Task: estimate the HSE06 hybrid DFT result for ThBaO3 [R3c].
Answer: magnetic moment 0.00 μB per formula unit

Task: estimate the r²SCANh result for CuBi2CsS4 [Cmc21].
Answer: magnetic moment 0.00 μB per formula unit

Q: What does r2SCAN meta-GGA give for CrHgNa4O5 [Cmcm] (remark: another spin order may be lower)?
A: The magnetic moment is 2.00 μB per formula unit.

Q: What does HSE06 hybrid DFT give for Be4Se3S [P63mc]?
A: The magnetic moment is 0.00 μB per formula unit.

Task: estimate the r²SCAN+U result for MoIn3O7 [P21].
Answer: magnetic moment 1.00 μB per formula unit

Q: What does DFT (PBE) give for Al8EuBa [Cmmm] (remark: another spin order may be lower)?
A: The magnetic moment is 6.89 μB per formula unit.

Task: estimate the r2SCAN meta-GGA result for zircon-type VScO4.
Answer: magnetic moment 0.00 μB per formula unit

Q: What does DFT (PBE) give for BaFeO4 [I41/amd]?
A: The magnetic moment is 0.00 μB per formula unit.

Q: What does r2SCAN meta-GGA give for RhPS [Pca21]?
A: The magnetic moment is 0.00 μB per formula unit.

Q: What does rev-vdW-DF2 give for K2CuRhCl6 [C2/m]?
A: The magnetic moment is 0.00 μB per formula unit.

Q: What does r²SCAN+U give for Sr16FeSc7W8O48 [P-1] (remark: the magnetic order is undecided)?
A: The magnetic moment is 1.00 μB per formula unit.

Q: What does DFT (PBEsol) give for Cd3Hg2Au2Rh [C2/m]?
A: The magnetic moment is 0.00 μB per formula unit.

Q: What does optB88-vdW give for Na2MnGe2Se6 [I4/mcm] (remark: in its own antiferromagnetic order)?
A: The magnetic moment is 0.00 μB per formula unit.

Task: estimate the r2SCAN meta-GGA result for Lu31GaO64 [Cm].
Answer: magnetic moment 0.00 μB per formula unit

Q: What does r2SCAN meta-GGA give for ZnAuLi [P3m1]?
A: The magnetic moment is 0.00 μB per formula unit.

Task: estimate the rVV10 result for CrBrI2 [Ama2] (remark: not the ground state).
Answer: magnetic moment 3.0 μB per formula unit